Simulation summary

| formula | space group | theory | cell volume [Å³] | number of atoms in the cell | volume per atom [Å³] |
|---|---|---|---|---|---|
| Al3Th | P6_3/mmc | MACE-MPA-0 (machine-learned potential) | 168.1 | 8 | 21.02 |